Computed values

With r2SCAN+U, we obtain for Ca4VF10 (C2/m) a heat capacity at constant volume (50 K) of 38 J/(mol K), a heat capacity at constant volume (100 K) of 146 J/(mol K), a heat capacity at constant volume (200 K) of 279 J/(mol K), a heat capacity at constant volume (298 K) of 326 J/(mol K), a heat capacity at constant volume (600 K) of 362 J/(mol K) and a heat capacity at constant volume (1000 K) of 369 J/(mol K).